InAlGa3PAs4 (space group Cm, no. 8) by GGA-PBEsol → unit-cell volume 463.6 Å³, number of atoms in the cell 20
CdInGaSe4 (space group I-4, no. 82) by r2SCAN+rVV10 → unit cell volume 374.4 Å³, number of formula units Z 2, volume per atom 26.74 Å³
Ag2HfO3 (space group C2/m, no. 12) by r²SCAN → volume of the unit cell 360.0 Å³, number of atoms in the cell 24
Zn3Te2Se (space group Immm, no. 71) by GGA-PBEsol → cell volume V 254.8 Å³, number of atoms in the cell 12, volume per atom 21.23 Å³
In4AsP3 (space group Pm-3m, no. 221) by r²SCAN → unit cell volume (8 atoms) 170.5 Å³
Hf2IrSi2 (space group Immm, no. 71) by r²SCAN → cell volume V 162.3 Å³, number of formula units Z 2
carbon bisulfide (space group Pnma, no. 62) by HSE06+D3 → conventional cell volume 357.2 Å³, number of formula units Z 4, volume per atom 29.77 Å³
Li2MnTeSe (space group I212121, no. 24) by HSE → volume of the conventional unit cell (20 atoms) 488.6 Å³
Sc2Ge2Se5 (space group P-3m1) by rev-vdW-DF2 → volume of the unit cell (9 atoms) 211.1 Å³
Sn5Ge4Pb3 (space group Cm, no. 8) by r²SCAN → cell volume V (Z = 2) 777.3 Å³, volume per atom 32.39 Å³
NiGe(BO3)2 (space group R-3, no. 148) by r²SCAN → cell volume (hexagonal axes) 256.5 Å³, number of atoms in the cell 30, volume per atom 8.550 Å³
Mg2Cd2SeTe3 (space group R3m, no. 160) by SCAN → cell volume V (hexagonal axes) 778.5 Å³, number of formula units Z 3, volume per atom 32.44 Å³
HfZr6Ti5Fe2Se4 (space group Cm) by r2SCAN+rVV10 → unit-cell volume 633.4 Å³, number of formula units Z 2
KLaRu2Se6 (space group P4/mmm, no. 123) by GGA-PBE → cell volume V (Z = 1) 242.2 Å³, volume per atom 24.22 Å³
Zr6AlC (space group R-3, no. 148) by HSE → cell volume (hexagonal axes, Z = 3) 490.6 Å³, volume per atom 20.44 Å³
CaHg(SeO3)2 (space group P21/c, no. 14) by r²SCAN → cell volume V 319.8 Å³, number of formula units Z 2